Simulation summary

Calculations on monoclinic gold silver indium antimonide (Au2Ag8InSb) [#12] with DFT (r2SCAN) yield a lowest optical phonon at the zone centre (negative if imaginary) of 48.18 cm⁻¹.

With hybrid DFT (HSE06), we obtain for orthorhombic MoPd intermetallic [#51] a lowest optical phonon at the zone centre (negative if imaginary) of 85.14 cm⁻¹.

Calculations on tetragonal lanthanum indium selenide (La5InSe4) [#87] with PET-OMat-S (machine-learned potential) yield a lowest optical phonon at the zone centre (negative if imaginary) of 63.14 cm⁻¹.

With PET-MAD-S 1.6 (machine-learned potential), we obtain for monoclinic Ir3Al5 intermetallic [#10] a lowest optical phonon at the zone centre (negative if imaginary) of 75.37 cm⁻¹.

Calculations on ferroelectric NaNO2 (external pressure of 10 GPa) with DFT (PBEsol) yield a lowest optical phonon at the zone centre (negative if imaginary) of 190.2 cm⁻¹.

Calculations on orthorhombic Cu2HgZrSe2Te2 [#42] ((100) biaxial strain, ε∥ = +2%, ε⊥ = 0) with PET-OMat-S (machine-learned potential) yield a lowest optical phonon at the zone centre (negative if imaginary) of 28.20 cm⁻¹.

Calculations on A15 Cr3Pt [#223] (external pressure of 6 GPa) with optB86b-vdW yield a lowest optical phonon at the zone centre (negative if imaginary) of 83.16 cm⁻¹.

With DFT (LDA), we obtain for cubic TiTaWAl intermetallic [#216] a lowest optical phonon at the zone centre (negative if imaginary) of 147.9 cm⁻¹.

With DFT (PBEsol), we obtain for monoclinic indium tin oxide (In4SnO8) [#12] a lowest optical phonon at the zone centre (negative if imaginary) of 61.43 cm⁻¹.

Calculations on cubic ZrV4W intermetallic [#216] (external pressure of 6 GPa) with hybrid DFT (HSE06) yield a lowest optical phonon at the zone centre (negative if imaginary) of 165.1 cm⁻¹.

Calculations on monoclinic ordered BeZn1.5Cd0.5SeTe2 [#5] with DFT (r2SCAN) yield a lowest optical phonon at the zone centre (negative if imaginary) of 46.52 cm⁻¹.

Calculations on hexagonal ordered W0.75Mo0.25Se2 [#187] (ε_biax = -1.2% in the (0001) plane) with GFN1-xTB (tight binding) (remark: doubtful: it relaxed to a cell whose proportions differ from the given one's by over 8%) yield a lowest optical phonon at the zone centre (negative if imaginary) of 16.37 cm⁻¹.

With r2SCAN+D3(BJ)-ATM, we obtain for rhombohedral rubidium lithium yttrium chloride (RbLi2YCl6) [#148] (external pressure of 4 GPa) a lowest optical phonon at the zone centre (negative if imaginary) of 53.46 cm⁻¹, a mean electronic relative permittivity of 2.685, a long-wavelength refractive index (mean over directions) of 1.639 and a birefringence (extraordinary less ordinary index) of -0.077.

Calculations on tetragonal SbTeO [#139] with SevenNet-l3i5 (machine-learned potential) yield a lowest optical phonon at the zone centre (negative if imaginary) of -69.90 cm⁻¹.

With PET-OMat-S (machine-learned potential), we obtain for tetragonal TaIrGa5 intermetallic [#123] a lowest optical phonon at the zone centre (negative if imaginary) of 11.71 cm⁻¹.

Calculations on monoclinic ordered Al0.5In0.5P0.25As0.75 [#12] (ε_biax = +3.6% in the (001) plane) with DFT (PBEsol) yield a lowest optical phonon at the zone centre (negative if imaginary) of 43.95 cm⁻¹.

Calculations on monoclinic ordered Al0.5Ga0.5SbO4 [#3] ((001) biaxial strain, ε∥ = +1%, ε⊥ = 0) with DFT (PBEsol) yield a lowest optical phonon at the zone centre (negative if imaginary) of 164.7 cm⁻¹, a mean electronic relative permittivity of 4.540 and a long-wavelength refractive index (mean over directions) of 2.131.

Calculations on rhombohedral YGaCO [#166] (in the YAlCO lattice) with DFT (PBEsol) yield a lowest optical phonon at the zone centre (negative if imaginary) of 87.98 cm⁻¹.

Calculations on rhombohedral LaNi2In intermetallic [#166] with DFT (PBEsol) yield a lowest optical phonon at the zone centre (negative if imaginary) of 91.35 cm⁻¹, a resistivity from phonons at 300 K (in the basal plane) of 19.53 μΩ cm, a resistivity from phonons at 300 K (along c) of 64.67 μΩ cm, an electron-phonon coupling constant λ of 0.519 and an electrons' mean free path at 300 K of 4.980 nm.

Calculations on monoclinic Sb2Ti4O11 [#12] with CAM-B3LYP yield a lowest optical phonon at the zone centre (negative if imaginary) of -185.6 cm⁻¹.

With EAM (force field), we obtain for hexagonal Co4PtNi intermetallic [#191] (external pressure of 6 GPa) a lowest optical phonon at the zone centre (negative if imaginary) of -98.13 cm⁻¹.

Calculations on WMoPt2 [Pmmm] with HISS yield a lowest optical phonon at the zone centre (negative if imaginary) of 98.84 cm⁻¹.

Calculations on FeScF6 [R-3] (on the lattice of FeAuF6) with DFT (PBEsol) yield a lowest optical phonon at the zone centre (negative if imaginary) of 59.81 cm⁻¹.

With DFT (r2SCAN), we obtain for trigonal In2GaN2As [#156] (in the In2AlN2As lattice) a lowest optical phonon at the zone centre (negative if imaginary) of 23.91 cm⁻¹.